Simulation summary

At the r2SCAN meta-GGA level, a tetragonal Zr3Al2(100) slab [P42/mnm] (terminated by 2 Zr, with 2 Al beneath and, on the other side, terminated by 2 Al, with Zr beneath) shows an average surface formation energy of 1.87 J m⁻² and an average isotropic surface stress (positive = tensile) of 1.6 N/m.
According to r2SCAN meta-GGA, a triclinic Ag3AuF12(001) slab [P-1] (F-terminated, with F and F beneath) has an average surface formation energy of 0.27 J m⁻² and an average isotropic surface stress (positive = tensile) of 0.3 N/m.
According to r2SCAN+rVV10, a Te-I(11-20) slab (terminated by 2 Te, with Te beneath and, on the other side, Te-terminated, with 2 Te beneath) has an average surface formation energy of 0.27 J m⁻² and an average isotropic surface stress (positive = tensile) of 0.2 N/m.
At the r2SCAN meta-GGA level, a cubic Y6Zn23(110) slab [Fm-3m] (terminated by 2 Zn, with 2 Y beneath and, on the other side, Y2Zn11-terminated, with 2 Zn beneath) shows an average surface formation energy of 1.27 J m⁻² and an average isotropic surface stress (positive = tensile) of 1.4 N/m.
According to r2SCAN meta-GGA, a tetragonal Pb4ZrTi3O12(110) slab [I4mm] (terminated by a half layer of O, with Pb beneath and, on the other side, terminated by a half layer of O, with Pb2ZrTiO2 beneath) has an average surface formation energy of 1.00 J m⁻² and an average isotropic surface stress (positive = tensile) of -0.5 N/m.
At the r2SCAN meta-GGA level, the (10-11) surface of ScRe2 [P63/mmc] (ending in Re over ScRe and, on the other side, ending in ScRe over Sc) shows an average surface formation energy of 2.84 J m⁻² and an average isotropic surface stress (positive = tensile) of 2.7 N/m.
At the r2SCAN meta-GGA level, an orthorhombic Sr2Rh4PtB4(001) slab [Fmmm] (Rh2Pt-terminated, with 2 B beneath and, on the other side, terminated by 2 B, with Sr beneath) shows an average surface formation energy of 2.03 J m⁻² and an average isotropic surface stress (positive = tensile) of 0.6 N/m.
According to r2SCAN meta-GGA, a monoclinic Ba2LaTaO6(11-1) slab [C2/m] (O-terminated, with LaTaO2 beneath and, on the other side, O-terminated, with 2 Ba beneath) has an average surface formation energy of 0.92 J m⁻², an offset of occupied surface levels above the VB edge of 0.49 eV and an average isotropic surface stress (positive = tensile) of 1.2 N/m.